{"formula": "Be₂MgH₆", "sg": "#4", "xc": "r²SCAN", "elastic shear modulus [GPa]": 26, "E [GPa]": 59}
{"formula": "Pd₆VY", "sg": "#123", "xc": "r²SCAN", "elastic shear modulus [GPa]": 68.7, "E [GPa]": 180, "Poisson's ratio ν": 0.31, "D_calc [g/cc]": 10.2, "K [GPa]": 156, "elastic anisotropy index Aᵁ": 0.32}
{"formula": "TaBaO₃", "sg": "#221", "xc": "r²SCAN", "elastic shear modulus [GPa]": 101, "E [GPa]": 258}
{"formula": "CuCa₂Ge₃", "sg": "#191", "xc": "r²SCAN", "elastic shear modulus [GPa]": 45.2, "E [GPa]": 109, "Poisson's ratio ν": 0.21, "D_calc [g/cc]": 4.67, "K [GPa]": 58.9, "elastic anisotropy index Aᵁ": 0.80}
{"formula": "FeCrB₈", "sg": "#14", "xc": "r²SCAN", "elastic shear modulus [GPa]": 244, "E [GPa]": 562}
{"formula": "Ta₄C₃N", "sg": "#221", "xc": "r²SCAN", "elastic shear modulus [GPa]": 213, "E [GPa]": 529, "Poisson's ratio ν": 0.24, "D_calc [g/cc]": 14.6, "K [GPa]": 344, "elastic anisotropy index Aᵁ": 0.48}
{"formula": "AlBe₃RuB", "sg": "#160", "xc": "r2SCAN+rVV10", "elastic shear modulus [GPa]": 186, "E [GPa]": 432}
{"formula": "Mg₂GeO₄", "sg": "#227", "experimental value": "shear modulus 110 GPa (spinel, single crystal, 298 K), density 4.389 g/cm³ (spinel, single crystal, 298 K), bulk modulus 179 GPa (spinel, single crystal, 298 K, adiabatic)", "xc": "r²SCAN", "elastic shear modulus [GPa]": 109, "E [GPa]": 271, "Poisson's ratio ν": 0.24, "D_calc [g/cc]": 4.39, "K [GPa]": 177, "elastic anisotropy index Aᵁ": 0.15}
{"formula": "Ru₃MoTi₄", "sg": "#123", "xc": "r²SCAN", "elastic shear modulus [GPa]": 92.0, "E [GPa]": 242, "Poisson's ratio ν": 0.31, "D_calc [g/cc]": 8.32, "K [GPa]": 216, "elastic anisotropy index Aᵁ": 0.29}
{"formula": "W₁₂Sc₅Li₃Si₁₆", "sg": "#1", "xc": "GGA-PBEsol", "elastic shear modulus [GPa]": 106, "E [GPa]": 265}
{"formula": "NiZrHfSi₂", "sg": "#12", "xc": "r²SCAN", "elastic shear modulus [GPa]": 85.3, "E [GPa]": 219, "Poisson's ratio ν": 0.28, "D_calc [g/cc]": 8.12, "K [GPa]": 169, "elastic anisotropy index Aᵁ": 0.51}
{"formula": "Ga₂Zn₄Sr₃", "sg": "#12", "xc": "r²SCAN", "elastic shear modulus [GPa]": 23.1, "E [GPa]": 58.6, "Poisson's ratio ν": 0.27, "D_calc [g/cc]": 5.07, "K [GPa]": 42.2, "elastic anisotropy index Aᵁ": 1.1}
{"formula": "SnAu₂Ho₂", "sg": "#136", "xc": "r²SCAN", "elastic shear modulus [GPa]": 39.4, "E [GPa]": 103, "Poisson's ratio ν": 0.31, "D_calc [g/cc]": 12.3, "K [GPa]": 89.3, "elastic anisotropy index Aᵁ": 0.36}
{"formula": "In₃CuPd₄", "sg": "#123", "xc": "r²SCAN", "elastic shear modulus [GPa]": 33.2, "E [GPa]": 92.5, "Poisson's ratio ν": 0.39, "D_calc [g/cc]": 10.6, "K [GPa]": 142, "elastic anisotropy index Aᵁ": 5.3}
{"formula": "CuSc₂Si", "sg": "#38", "xc": "r²SCAN", "elastic shear modulus [GPa]": 58.2, "E [GPa]": 145, "Poisson's ratio ν": 0.24, "D_calc [g/cc]": 4.12, "K [GPa]": 93.5, "elastic anisotropy index Aᵁ": 0.62}
{"formula": "HgMgSi", "sg": "#216", "xc": "r²SCAN", "elastic shear modulus [GPa]": 28, "E [GPa]": 73}